PET-OMAD-S+D3(BJ) (machine-learned potential) gives W2Mo2S7Se (space group P3m1) a volume of the unit cell of 200.3 Å³ and a number of formula units Z of 1.
r2SCAN+rVV10 predicts that K3NpSn2Te6 (space group C2/m) has a unit-cell volume (24 atoms) of 855.8 Å³.
DFT-r2SCAN predicts that SrTiB4 (space group Cmmm) has a cell volume of 131.1 Å³, a number of formula units Z of 2 and a volume per atom of 10.93 Å³.
DFT-PBEsol gives Rb2TlCO3F (space group P21/m) a unit cell volume (16 atoms) of 298.5 Å³ and a volume per atom of 18.66 Å³.
r2SCAN+rVV10 gives Ba2Au (space group I4/mcm) a volume of the conventional unit cell (Z = 4) of 478.0 Å³.
DFT-r2SCAN predicts that SnPbSeTe (space group P4/mmm) has a unit cell volume (Z = 1) of 125.2 Å³.
r2SCAN+rVV10 predicts that Ba6MgZnS8 (space group R32) has a conventional cell volume (hexagonal axes) of 1400 Å³, a number of formula units Z of 3 and a volume per atom of 29.17 Å³.
revPBE+D3(BJ) predicts that rock salt calcium sulfide (space group Fm-3m) has a unit cell volume (Z = 4) of 176.9 Å³.
DFT-PBEsol predicts that Ta2CdC (space group R-3m) has a unit cell volume (hexagonal axes, Z = 6) of 365.8 Å³.
DFT (LDA) predicts that ScAu2Al (space group Fm-3m) has a unit cell volume (16 atoms) of 268.2 Å³ and a volume per atom of 16.76 Å³.
r2SCAN+rVV10 gives ReSSe (space group R3m) a conventional cell volume (hexagonal axes, 9 atoms) of 170.7 Å³.
r2SCAN+rVV10 gives Cd5SeS4 (space group P21) a conventional cell volume of 513.4 Å³ and a number of formula units Z of 2.
DFT-HSE06 gives MnFeSi4 (space group P4/mmm) a unit cell volume of 74.24 Å³, a number of atoms in the cell of 6 and a volume per atom of 12.37 Å³.
r2SCAN+D3(BJ) predicts that C2H5N3S3 (space group Cc) has a unit cell volume of 614.6 Å³, a number of formula units Z of 4 and a volume per atom of 11.82 Å³.
MACE-MPA-0 (machine-learned potential) gives copper selenate (space group Cmcm) a volume of the unit cell (Z = 4) of 311.7 Å³ and a volume per atom of 12.99 Å³.
rev-vdW-DF2 gives IrBi2 (space group C2/m) a unit cell volume of 321.4 Å³ and a number of atoms in the cell of 12.
DFT-r2SCAN gives Ca8Pt2Zn (space group Cm) a unit-cell volume (Z = 2) of 675.6 Å³ and a volume per atom of 30.71 Å³.
optB88-vdW predicts that hafnium disilicide (space group P6222) has a conventional cell volume of 148.0 Å³ and a number of formula units Z of 3.
DFT-r2SCAN predicts that AlZr6N8 (space group Fm-3m) has a cell volume V of 730.8 Å³ and a number of atoms in the cell of 60.
PET-OMat-S (machine-learned potential) predicts that Li6NCl3 (space group P-3m1) has a unit cell volume of 145.1 Å³ and a number of formula units Z of 1.
AM05 predicts that Zn5S4Te (space group I-4) has a cell volume V of 418.9 Å³ and a number of formula units Z of 2.
r2SCAN+rVV10 gives AgAuIn2S4 (space group I-42m) a unit-cell volume (16 atoms) of 384.0 Å³ and a volume per atom of 24.00 Å³.
DFT-r2SCAN gives ScTiO2(AsO4) (space group Pna21) a volume of the conventional unit cell of 437.4 Å³, a number of formula units Z of 4 and a volume per atom of 12.15 Å³.
PET-OMat-S (machine-learned potential) predicts that FeO (space group C2/m) has a conventional cell volume of 233.4 Å³, a number of formula units Z of 10 and a volume per atom of 11.67 Å³.